Simulation summary

At the HSE06 level, the Ca_{Ga}–V_{O} center in monoclinic Ga2O3 (remark: shallow levels aren't counted) shows a maximum stable charge of 3 e and a lowest stable charge state of -1 e.
According to r²SCAN, Sn_{Ga} (16-fold site) in Ga3 N2 Y7 (space group P2/m, #10) (1 out of 6) has a ΔE_sub of -0.65 eV.
According to HSE06, Br6 K1 Na2 Y1 (space group R3, #146) has a calculated energy gap of 5.79 eV.
According to HSE06+D3(BJ), Hf1 S4 Se6 Ti4 (space group P3m1, #156) has a bulk modulus B of 47 GPa.